Simulation summary

crystal; space group; system; method; result
WPt2Cu; P4/mmm; ε_biax = -1.5% in the (100) plane; DFT-r2SCAN; frequency of the lowest Γ-point optical mode (negative values denote imaginary frequencies) 102.8 cm-1
NbRu7; P-6m2; -; DFT-PBEsol; "second-order elastic constant C33 607.6 GPa; second-order elastic constant C44 96.06 GPa; polycrystalline Poisson's ratio ν (Hill average) 0.307; speed of sound (longitudinal, polycrystalline) 6.429 km s⁻¹; transverse acoustic velocity vT in polycrystalline form 3.391 km s⁻¹; ΘD (elastic) 470.3 K"
C20H17N3O3; P1; external pressure of 0.5 GPa; rVV10; "longest H bond length in the first coordination shell 1.101 Å; (V − V0)/V0 -3.338 %"
Pd14AgAl; Amm2; -; DFT-r2SCAN; "Pd-4d N(EF) per eV per Pd atom 1.16; Ag-4d N(EF) per eV per Ag atom 0.080; Al-3p N(EF) per eV per Al atom 0.18"
SnO2(101) grown on TiO2(100) [P42/mnm]; -; -; r2SCAN+rVV10; "interfacial work of separation 2.75 J/m²; shortest interatomic distance across the interface 1.99 Å; interface dipole Δ 0.01 eV"
Sc2Co2Zn; Immm; -; DFT-r2SCAN; net spin moment 0.00 μ_B/atom
C4H6N2O6; P-1; -; r2SCAN+rVV10; "average Bader volume of C 4.3 Å³; average Bader volume of H 2.0 Å³; average Bader volume of O 16.5 Å³; average Bader volume of N 13.3 Å³"
C4H14F5InN2; Ibam; n-type conduction; r2SCAN + spin-orbit coupling; "absolute Seebeck coefficient S(T = 900 K) at doping level N = 1e+18 cm⁻³ -689 μV K⁻¹; absolute Seebeck coefficient S(T = 900 K) at doping level N = 1e+19 cm⁻³ -491 μV K⁻¹; absolute Seebeck coefficient S(T = 900 K) at doping level N = 1e+20 cm⁻³ -294 μV K⁻¹; absolute Seebeck coefficient S(T = 900 K) at doping level N = 1e+21 cm⁻³ -108 μV K⁻¹"
LaAsO3; P21/c; T = 300 K; DFT-r2SCAN; "κ_lat 3.7 W/m·K; κ_lat without phonon-isotope scattering 3.7 W/m·K; κL at 100 nm grain size 2.6 W/m·K; phonon thermal diffusivity 1.7 mm²/s; CV/V 2.20 MJ/(m³ K); specific-heat-weighted anharmonic phonon linewidth in percent of frequency 2.0"
chalcopyrite CuBSe2; I-42d; Br on Se's site, in the growth that favours it most; r2SCAN with HSE06 band edges; formation energy with the Fermi level at midgap 2.47 eV
BaSrS2O8; R-3; -; MS-PBEl; computed lowest direct band-gap energy E_dir 6.503 eV
LaTa3O9; C2/m; -; DFT-r2SCAN; "elastic stiffness constant C44 58.8 GPa; elastic stiffness constant C55 58.0 GPa; elastic stiffness constant C66 170 GPa; elastic stiffness constant C15 0.9 GPa; elastic stiffness constant C25 -0.7 GPa; elastic stiffness constant C35 1.4 GPa"
Ba2In15Sn2; R-3m; -; DFT-r2SCAN; "reflectance at 450 nm 82 %; reflectance at 550 nm 79 %; reflectance at 633 nm 79 %; reflectance at 650 nm 79 %"
Ni2IrTe6; P-31m; -; r2SCAN+rVV10; "unscreened Drude ħω_p 4.07 eV; smallest principal Drude plasma energy ħω_p 3.45 eV; lowest plasmon energy 18.91 eV; −ε1/ε2 at 633 nm 0.06; solar absorptance of an opaque sample 42 %; T_vis of a 10 nm film 24 %"
Cs3NaNp2O9; P-3m1; -; DFT-r2SCAN; "electron occupation of the 5p subshell per cesium atom 5.9; normalized first moment of the occupied Cs 5p projected density of states about the VBM -6.19 eV; electron occupation of the 6d subshell per neptunium atom 1.7; normalized first moment of the occupied Np 6d projected density of states about the VBM -3.17 eV; electron occupation of the 5f subshell per neptunium atom 3.5; normalized first moment of the occupied Np 5f projected density of states about the VBM -2.04 eV"
Cu2SbTe; P-6m2; -; DFT-r2SCAN; "smallest copper–copper separation d_min 2.55 Å; NN Cu–Sb separation 2.73 Å; NN Cu–Te separation 2.77 Å"
CsAg2BrCl2; P21/m; -; DFT-HSE06; computed band-gap energy 3.30 eV
Ag2HgO2; P43212; -; r2SCAN shifted to the HSE06 gap; "computed absorption onset energy minus bandgap 0.76 eV; direct absorption edge (α = 10 μm⁻¹) 2.81 eV; α_direct at λ = 589 nm 0.89 per μm; photovoltaic efficiency limit of a 0.5 μm film from direct optical transitions 15.6 %"
Hf4Ag3Au; P4mm; -; DFT-r2SCAN; "volume-normalized absorption cross section of a small nanosphere in water (400–700 nm) 11 μm²/μm³; volume-normalized absorption cross section of a small nanosphere in water (700–1350 nm) 4.1 μm²/μm³"
CrTi3Sn2(PO4)6; R3; -; r2SCAN+U; "average Bader volume of Cr 7.8 Å³; average Bader volume of Ti 7.2 Å³; average Bader volume of Sn 23.8 Å³; average Bader volume of P 2.8 Å³; average Bader volume of O 15.6 Å³"
Ca2Pt2Au; C2/c; -; DFT-r2SCAN; density of states at the Fermi level 0.26 per eV per atom
Sc2ZrGa6; P6/mmm; -; DFT-r2SCAN; "Sc-3d N(EF) per eV per Sc atom 0.54; Zr-4d N(EF) per eV per Zr atom 0.59; Ga-4s N(EF) per eV per Ga atom 0.032; Ga-4p N(EF) per eV per Ga atom 0.13"
MgNi2O4; I41/a; magnesium–nickel anti-site defect pair, charge: 0; r2SCAN+U; formation energy of a close antisite pair 0.53 eV
Ca3AlN3; P21/c; -; G0W0 from HSE06; "smallest direct quasiparticle gap from G0W0 on top of HSE06 4.29 eV; G0W0 offset of the lowest direct gap above the band gap (HSE06 starting point) 0.13 eV"
RuPt8; I4/mmm; -; DFT-r2SCAN; "principal EFG component Vzz at the Ru site -1.36 ×10²¹ V/m²; asymmetry parameter of the electric field gradient at Ru 0.00; Ru NQCC (absolute value) 15.1 MHz; highest zero-field quadrupole resonance frequency of the Ru nuclei 4.54 MHz"
BaS(100)/trigonal SiO2(10-11) heterojunction, lattice match 2; -; -; r2SCAN+rVV10 with HSE06 band edges; "VBM of BaS relative to SiO2 2.74 eV; CBM of BaS relative to SiO2 -2.05 eV"
La2Ni4As3P; P-4m2; -; DFT-r2SCAN; "CIE 1976 lightness 73; redness (a*) 0.00; CIE 1976 b* coordinate 1; C* 1"
EuGd2O4; Fd-3m; -; DFT-r2SCAN; "hull distance 36 meV/atom; atomisation energy per atom 6.57 eV/atom; mass density 7.35 g/cc"
Nb3Te4(10-10) grown on Al(100); -; -; r2SCAN+rVV10; "interfacial work of separation 1.32 J/m²; shortest interatomic distance across the interface 2.68 Å; contact potential difference Φ(Nb3Te4) − Φ(Al) -0.512 eV"
WFePd4; P4/mmm; -; DFT-r2SCAN; "principal EFG component Vzz at the W site 3.88 ×10²¹ V/m²; asymmetry parameter of the electric field gradient at W 0.00; principal EFG component Vzz at the Fe site 2.61 ×10²¹ V/m²; asymmetry parameter of the electric field gradient at Fe 0.00"
NpRh2Si2; I4/mmm; -; DFT-r2SCAN; density of states at the Fermi level 0.54 per eV per atom
Pnma CaSc2O4(100) on P42/nmc HfO2(101); -; -; r2SCAN+rVV10 with HSE06 band edges; "VBM of CaSc2O4 relative to HfO2 1.42 eV; CBM of CaSc2O4 relative to HfO2 0.310 eV"